DFT results

## Nb2Cu [I4/mcm]
r2SCAN meta-GGA results
volume of the unit cell: 192.1 Å³
number of formula units Z: 4
volume per atom: 16.00 Å³

## LaMnSi₃ [I4mm]
WC results
cell volume: 172.0 Å³
number of formula units Z: 2